crystal; symmetry; method; Fermi-level density of states [per eV per atom]
Ni4Ti3Mg; R-3m, no. 166; r²SCAN; 0.75
Al2InTi3; P4/mmm, no. 123; r²SCAN; 0.72
Fe4Sc3Si4; Immm, no. 71; r²SCAN; 0.62
Ag5Zn7; C2/m; r²SCAN; 0.27